First-principles data

With r2SCAN+rVV10, we obtain for thallium scandium zirconium selenide (Tl2Sc2ZrSe6) (C2/m, no. 12) a field gradient Vzz (Zr) of -0.94 ×10²¹ V/m², a field gradient's asymmetry (Zr) of 0.59, a quadrupole coupling size (Zr) of 4.01 MHz and a highest NQR line (Zr) of 1.13 MHz. Calculations on cerium silver zinc fluoride (CeAg2ZnF8) (P-1, no. 2) with r²SCAN yield a field gradient Vzz (Ag) of 3.41 ×10²¹ V/m², a field gradient's asymmetry (Ag) of 0.59, a field gradient Vzz (Zn) of 13.6 ×10²¹ V/m², a field gradient's asymmetry (Zn) of 0.19, a quadrupole coupling size (Zn) of 40.0 MHz and a highest NQR line (Zn) of 11.9 MHz. With r²SCAN, we obtain for strontium yttrium vanadium oxide (SrY3V4O16) (P-4m2, no. 115) a field gradient Vzz (Sr) of 3.37 ×10²¹ V/m², a field gradient's asymmetry (Sr) of 0.00, a quadrupole coupling size (Sr) of 24.8 MHz and a highest NQR line (Sr) of 4.14 MHz. Calculations on lithium copper cobalt oxide (Li4CuCo5O12) (C2, no. 5) with r2SCAN+U yield a field gradient Vzz (Cu) of -0.97 ×10²¹ V/m², a field gradient's asymmetry (Cu) of 0.91, a quadrupole coupling size (Cu) of 5.18 MHz and a highest NQR line (Cu) of 2.93 MHz. Calculations on lanthanum tin nitride (La4Sn2N) (I4/mmm, no. 139) with r²SCAN yield a field gradient Vzz (Sn) of -6.09 ×10²¹ V/m², a field gradient's asymmetry (Sn) of 0.00, a field gradient Vzz (N) of 4.12 ×10²¹ V/m², a field gradient's asymmetry (N) of 0.00, a quadrupole coupling size (N) of 2.03 MHz and a highest NQR line (N) of 1.53 MHz. With r2SCAN+U, we obtain for lithium vanadium chloride (LiVCl3) (C2/m, no. 12) a field gradient Vzz (Li) of -0.051 ×10²¹ V/m², a field gradient's asymmetry (Li) of 0.79, a quadrupole coupling size (Li) of 0.050 MHz, a highest NQR line (Li) of 0.027 MHz, a field gradient Vzz (V) of -0.77 ×10²¹ V/m² and a field gradient's asymmetry (V) of 0.16. Calculations on Y6Sn2AsTe3 (C2/m) with r2SCAN+rVV10 yield a field gradient Vzz (Sn) of 1.07 ×10²¹ V/m², a field gradient's asymmetry (Sn) of 0.08, a field gradient Vzz (As) of -2.02 ×10²¹ V/m², a field gradient's asymmetry (As) of 0.32, a quadrupole coupling size (As) of 15.2 MHz and a highest NQR line (As) of 7.71 MHz. With r²SCAN, we obtain for the Sc-Ni-Sn compound Sc2Ni2Sn (Cmmm, no. 65) a field gradient Vzz (Sc) of -1.90 ×10²¹ V/m², a field gradient's asymmetry (Sc) of 0.12, a quadrupole coupling size (Sc) of 10.1 MHz, a highest NQR line (Sc) of 2.16 MHz, a field gradient Vzz (Ni) of 7.10 ×10²¹ V/m² and a field gradient's asymmetry (Ni) of 0.29.